Computed values

Sc₃Pd₂In₄ (space group P6̄) by r2SCAN -> shear elastic modulus 50.9 GPa, Young modulus 129 GPa, ν 0.27, mass per unit volume 7.30 g/cc, K 91.1 GPa, universal anisotropy 0.49
NbSnAs (space group P4/nmm), at the lattice parameters of NbGeAs by vdW-DF3-opt1 -> calculated band gap E_g 0.00 eV
Mg₃In₂Se₆ (space group R3), 300 K by r2SCAN+rVV10 -> frequency at 50% cumulative lattice thermal conductivity for 100 nm grains 37 1/cm, frequency at 90% cumulative lattice thermal conductivity for 100 nm grains 99 1/cm
Sc2Pt2In3Ge (space group Cm) by r2SCAN -> CIE 1976 lightness 78, CIELAB red-green coordinate a* 1, colour coordinate b* 2, CIELAB chroma 2